Calculated properties

r²SCAN gives WCo3 (space group Pmmn) a N(E_F) including spin-orbit coupling of 0.68 per eV per atom and a cohesive energy per atom with spin-orbit coupling (SOC) of 5.26 eV/atom.
r2SCAN+rVV10 predicts that CuNiMnTe3 (space group P21/m) has a N(E_F) including spin-orbit coupling of 0.44 per eV per atom.